When BaLa2ZrO6 [P21/c] is calculated with PET-OMat-S (machine-learned potential), the unit-cell volume is 350.1 Å³, the number of atoms in the cell is 20 and the volume per atom is 17.50 Å³. We ran r2SCAN meta-GGA on ordered HgSe0.5Te0.5 [P-4m2] and found that its unit-cell volume (4 atoms) is 130.3 Å³. We ran r2SCAN+rVV10 on AuInI4 [I-4] and found that its unit-cell volume (12 atoms) is 466.9 Å³. When LiGaSnSe4 [I-4] is calculated with r2SCAN+rVV10, the unit-cell volume is 363.0 Å³ and the number of atoms in the cell is 14. When C8H9NO [P-1] is calculated with r2SCAN+rVV10, the unit-cell volume is 332.1 Å³ and the number of formula units Z is 2. When LaNi5Ge3 [Cmcm] is calculated with r2SCAN meta-GGA, the unit-cell volume is 534.6 Å³, the number of atoms in the cell is 36 and the volume per atom is 14.85 Å³. We ran DFT (PBEsol) on Hf2ZrAlN [Cmc21] and found that its unit-cell volume (Z = 4) is 332.2 Å³ and its volume per atom is 16.61 Å³. We ran r2SCAN+rVV10 on AuSe4S2Cl2 [P-1] and found that its unit-cell volume is 230.8 Å³ and its number of atoms in the cell is 9.